NiCu (Pm-3m) | SCAN+rVV10 | cell volume V: 21.33 Å³ | number of atoms in the cell: 2
BaPbTiSnO6 (P4_2/mmc) | CHGNet 0.3.0 (machine-learned potential) | volume of the conventional unit cell: 271.4 Å³ | number of atoms in the cell: 20
TlSbO3 (R-3) | HSE06 | cell volume (hexagonal axes, 30 atoms): 614.4 Å³ | volume per atom: 20.48 Å³
V5Al (C2/m) | BEEF-vdW | unit-cell volume (Z = 2): 165.8 Å³
Nb2Cu2B (P2_1/m) | r2SCAN | unit cell volume: 1035 Å³ | number of formula units Z: 16
AgMg2InS4 (Pmn2_1) | r2SCAN | unit cell volume (16 atoms): 377.6 Å³
Sr4MgZnPt6F36 (P1) | r2SCAN0 | unit cell volume: 697.9 Å³ | number of formula units Z: 1
InSn (P4/mmm) | r2SCAN | conventional cell volume: 53.84 Å³ | number of formula units Z: 1 | volume per atom: 26.92 Å³
SrNi3 (R-3m) | PBEsol | volume of the conventional unit cell (hexagonal axes, Z = 9): 539.7 Å³
Sc2Si4O11 (P-1) | SevenNet-l3i5+D3(BJ) (machine-learned potential) | unit cell volume: 248.2 Å³ | number of atoms in the cell: 17
InAu2Sb (R-3m) | r2SCAN+SOC | unit-cell volume (hexagonal axes, 12 atoms): 272.3 Å³ | volume per atom: 22.69 Å³
Sc5Al4 (P6_3/mcm) | r2SCAN | unit cell volume (18 atoms): 367.4 Å³ | volume per atom: 20.41 Å³